First-principles data

formula & space group & case & functional & remark & result \\
\hline
hexagonal SeZn & - & under biaxial strain of -1.5% in the (10-10) plane & WC & - & strain energy per atom 3.326 meV atom⁻¹; direction-averaged in-plane stress σ_ip (positive for tension) -1.591 GPa \\
TaPtSi & Pnma & +1.5% biaxial strain in the (001) plane, other dimensions held & r2SCAN & doubtful & strain energy per atom 10.89 meV atom⁻¹ \\
triclinic C3H6N8 & P-1, no. 2 & under biaxial strain of +2% in the (001) plane & r²SCAN+D3(BJ) & - & strain energy per atom 0.825 meV atom⁻¹; direction-averaged in-plane stress σ_ip (positive for tension) 0.776 GPa \\
trigonal As2Ba2Sr & P-3m1, no. 164 & under biaxial strain of -1.5% in the (0001) plane & PET-OMAD-S (machine-learned potential) & - & strain energy per atom 3.688 meV atom⁻¹; direction-averaged in-plane stress σ_ip (positive for tension) -1.219 GPa \\
tetragonal B3N2P & I-4m2, no. 119 & +4.5% [100] uniaxial strain & PBEsol & - & strain energy per atom 24.72 meV atom⁻¹; uniaxial normal stress (compression negative) 22.49 GPa \\
trigonal STeW & P-3m1, no. 164 & under biaxial strain of +2.4% in the (0001) plane & r²SCAN+rVV10 & - & strain energy per atom 16.16 meV atom⁻¹; direction-averaged in-plane stress σ_ip (positive for tension) 4.840 GPa \\
NaLa2TaO6 & P21/c & +1.5% shear strain between [010] and [100] & r²SCAN+SOC & - & strain energy per atom 0.549 meV atom⁻¹; shear stress τ 0.843 GPa \\
two-layer pseudowollastonite (CaO3Si) & C2/c, no. 15 & under biaxial strain of +1% in the (001) plane & rigid-ion Morse (force field) & - & strain energy per atom 0.640 meV atom⁻¹; direction-averaged in-plane stress σ_ip (positive for tension) 0.714 GPa \\
tetragonal Cd4SSe2Te & P-4m2, no. 115 & -0.5% [001] uniaxial strain & PET-OMAD-S+D3(BJ) (machine-learned potential) & - & strain energy per atom 0.050 meV atom⁻¹; uniaxial normal stress (compression negative) -0.112 GPa \\
B-V2O5 & C2/c & +4.5% shear strain between [001] and [010] & PET-MAD-S 1.6+D3(BJ) (machine-learned potential) & - & strain energy per atom 3.220 meV atom⁻¹; shear stress τ 2.222 GPa \\
SnGeSe4 & C2/m & -0.75% biaxial strain in the (100) plane & LDA & - & strain energy per atom 0.560 meV atom⁻¹; direction-averaged in-plane stress σ_ip (positive for tension) -0.625 GPa \\
monoclinic Pb8S5SeTe2 & P2/m, no. 10 & +3% [001] uniaxial strain & r2SCAN & - & strain energy per atom 4.099 meV atom⁻¹; uniaxial normal stress (compression negative) 1.569 GPa \\